Computed values

At the hybrid DFT (HSE06) level, Sc2ZrCo3 (#123) (remark: another spin order may be lower) shows a net moment of 1.23 μB/formula unit. At the r2SCAN+rVV10 level, AgAl2Cl7 (#13) shows a net moment of 0.00 μB/formula unit. According to DFT-LDA, L12 Pt3Sn has a net moment of 0.00 μB/formula unit. At the r2SCAN+rVV10 level, Sm3CuSiS7 (#173) (remark: 4f moments left out) shows a net moment of 0.00 μB/formula unit. At the DFT (r2SCAN) level, inverse Heusler Mn2CoSi (#216) shows a net moment of 3.0 μB/formula unit. According to r2SCAN+U, Ni34Mn3O40 (#139) has a net moment of 3.00 μB/formula unit. At the DFT (r2SCAN) level, CaCu2(P2O7)2 (P-1) shows a net moment of 0.00 μB/formula unit. According to AM05+U, BiCrO3 (#155) (remark: another spin order may be lower) has a net moment of 3.0 μB/formula unit. According to LDA (VWN), La2CoTiO6 (Fm-3m) (remark: another spin order may be lower) has a net moment of 1.00 μB/formula unit. According to DFT (PBEsol), PuSi (Pm-3m) (remark: another spin order may be lower) has a net moment of 5.37 μB/formula unit. At the r2SCAN+rVV10 level, Cs3Ce2ScS6 (C2/m) shows a net moment of 2.00 μB/formula unit. According to r2SCAN+rVV10, γ-LiAlO2 has a net moment of 0.00 μB/formula unit. According to DFT (r2SCAN), Lu2B (#164) has a net moment of 0.00 μB/formula unit. According to DFT (r2SCAN), AgAuPb3Bi (#5) has a net moment of 0.00 μB/formula unit. At the DFT (r2SCAN) level, PbSc2O4 (Pnma) shows a net moment of 0.00 μB/formula unit. At the DFT (r2SCAN) level, Nb8C (#2) shows a net moment of 0.00 μB/formula unit. According to hybrid DFT (HSE06), Ti9SnO20 (#12) has a net moment of 0.00 μB/formula unit. According to DFT (r2SCAN), CdAl3Sb3Se (#160) has a net moment of 0.00 μB/formula unit. According to DFT (r2SCAN), Y4InN5 (#156) has a net moment of 0.07 μB/formula unit. At the r2SCAN+rVV10 level, CsMnSbSe3 (#36) shows a net moment of 0.00 μB/formula unit. According to r2SCAN+SOC, CoAu2In2 (#156) (remark: another spin order may be lower) has a net moment of 1.49 μB/formula unit. At the DFT (r2SCAN) level, Heusler ZrCo2Sn (Fm-3m) shows a net moment of 2.00 μB/formula unit. At the DFT (r2SCAN) level, Ca5Sn2 (#66) shows a net moment of 0.00 μB/formula unit. According to DFT (PBEsol), Co4GaSn3 (#47) (remark: another spin order may be lower) has a net moment of 2.59 μB/formula unit. According to vdW-DF-cx, GeSb4Se7 (#12) has a net moment of 0.00 μB/formula unit. According to DFT (PBEsol), KPrTe4 (#125) (remark: other calculations of this phase find no net moment) has a net moment of 2.04 μB/formula unit. At the PBE+rVV10L+U level, CrTaO4 (I41md) (remark: other calculations of this phase find no net moment) shows a net moment of 3.0 μB/formula unit. At the LAK level, Mn2SiMoC4 (#156) (remark: another spin order may be lower) shows a net moment of 6.40 μB/formula unit. According to DFT (r2SCAN), ScNb2B4 (#71) has a net moment of 0.00 μB/formula unit. According to r2SCAN+rVV10, Cu3SiSe4 (#121) has a net moment of 0.00 μB/formula unit. According to HSE06+D3, PdGeS3 (Pmma) has a net moment of 0.00 μB/formula unit. According to r2SCAN+U, Sc7V9O24 (#1) (remark: the magnetic order is undecided) has a net moment of 18.0 μB/formula unit.